Simulation summary

Calculations on AgNaO in P4/nmm with PBEsol yield a cell volume V (6 atoms) of 87.31 Å³.
With PET-OMAD-S (machine-learned potential), we obtain for Y3Pd2Hg4 in C2/m a cell volume V of 388.7 Å³ and a number of atoms in the cell of 18.
Calculations on Cs2Ta4O11 in Imm2 with r2SCAN yield a cell volume V (34 atoms) of 587.5 Å³.
With r2SCAN, we obtain for UAsSe in P4/nmm a cell volume V (6 atoms) of 138.9 Å³ and a volume per atom of 23.15 Å³.
Calculations on Ag3Hg2In3Te8 in P-4 with HSE06 yield a cell volume V of 551.7 Å³ and a number of atoms in the cell of 16.
With EAM (force field), we obtain for Fe3Pt4Ni in I4/mmm a cell volume V (Z = 2) of 204.5 Å³ and a volume per atom of 12.78 Å³.
With LDA, we obtain for MnAu2 in I4/mmm a cell volume V of 93.79 Å³ and a number of formula units Z of 2.
Calculations on BaZn6Pd7F42 in R-3 with r2SCAN0 yield a cell volume V (hexagonal axes, 168 atoms) of 2100 Å³.
Calculations on YAlO3 in Pnma with r2SCAN+rVV10 yield a cell volume V of 202.2 Å³ and a number of atoms in the cell of 20.
With r2SCAN, we obtain for HfZr2CoNi2Al3 in Amm2 a cell volume V of 281.4 Å³ and a number of formula units Z of 2.
With PBEsol, we obtain for ilmenite-type LiTaO3 in R-3 a cell volume V (hexagonal axes) of 334.0 Å³, a number of formula units Z of 6 and a volume per atom of 11.13 Å³.
With GFN1-xTB (tight binding), we obtain for B4PAs2Sb in R3m a cell volume V (hexagonal axes) of 326.9 Å³ and a number of formula units Z of 3.
Calculations on LaMg2Ni2 in C2/m with r2SCAN yield a cell volume V of 203.8 Å³ and a number of atoms in the cell of 10.
Calculations on α-molybdenum monoboride with OFR2 yield a cell volume V of 164.0 Å³, a number of atoms in the cell of 16 and a volume per atom of 10.25 Å³.
With r2SCAN, we obtain for ZrCoZn in Imma a cell volume V of 183.5 Å³ and a number of atoms in the cell of 12.
Calculations on Ti2MoAl5 in Pmmm with PET-OMAD-S (machine-learned potential) yield a cell volume V (Z = 1) of 122.0 Å³.
Calculations on Al2B3P5 in R3m with MACE-MPA-0 (machine-learned potential) yield a cell volume V (hexagonal axes) of 445.4 Å³ and a number of atoms in the cell of 30.
With SCAN+rVV10, we obtain for SnSiO3 in P2/c a cell volume V of 865.9 Å³, a number of formula units Z of 12 and a volume per atom of 14.43 Å³.
With r2SCAN, we obtain for Mg2CoGe in P63/mmc a cell volume V of 129.4 Å³ and a number of formula units Z of 2.
With PET-OMAD-S (machine-learned potential), we obtain for WTiO4 in Cmmm a cell volume V of 128.8 Å³ and a number of atoms in the cell of 12.
With r2SCAN, we obtain for MnPd12Zn3 in P4/mmm a cell volume V (16 atoms) of 233.4 Å³ and a volume per atom of 14.59 Å³.
With r2SCAN+rVV10, we obtain for La2Sb in I4/mmm a cell volume V (12 atoms) of 389.9 Å³.
Calculations on Al8Se5S3 in Cm with PBE+D3(BJ) yield a cell volume V of 751.2 Å³ and a number of formula units Z of 2.
Calculations on WMn2Zn in P4/mmm with PBEsol yield a cell volume V of 50.21 Å³, a number of formula units Z of 1 and a volume per atom of 12.55 Å³.